Calculated properties

- Ba3Zn3In2 (Cmcm): r2SCAN mean Bader basin volume (Ba) 31.6 Å³, mean Bader basin volume (Zn) 29.0 Å³, mean Bader basin volume (In) 33.8 Å³